First-principles data

crystal; symmetry; method; result
RbB4N4; P-6m2; r²SCAN+rVV10; "smallest principal value of ħω_p 1.49 eV; second-highest principal plasma energy divided by the highest 1; flat-surface solar absorptance 61 %; visible light transmittance of a film 10 nm thick 92 %; LSPR quality factor −ε′/ε″ (λ = 1550 nm) 4.90; R(1550 nm) 64 %"
potassium calcium niobium oxide (KCa3Nb4O12); Im-3; r²SCAN; "smallest principal value of ħω_p 4.18 eV; second-highest principal plasma energy divided by the highest 1; flat-surface solar absorptance 45 %; visible light transmittance of a film 10 nm thick 98 %; LSPR quality factor −ε′/ε″ (λ = 633 nm) 0.32; R(633 nm) 33 %"
K2GeH3; P3m1; r²SCAN; "smallest principal value of ħω_p 0.34 eV; second-highest principal plasma energy divided by the highest 1; flat-surface solar absorptance 71 %; visible light transmittance of a film 200 nm thick 16 %; LSPR quality factor −ε′/ε″ (λ = 555 nm) 0.00; R(555 nm) 11 %"
LaB2C2; P4/mbm; r²SCAN; "smallest principal value of ħω_p 3.60 eV; second-highest principal plasma energy divided by the highest 1; flat-surface solar absorptance 57 %; visible light transmittance of a film 10 nm thick 61 %; LSPR quality factor −ε′/ε″ (λ = 633 nm) 0.00; R(633 nm) 26 %"